First-principles data

orthorhombic BaSeS [Cccm, no. 66] was studied in r2SCAN+rVV10, where its volume equals 31 Å³ per atom.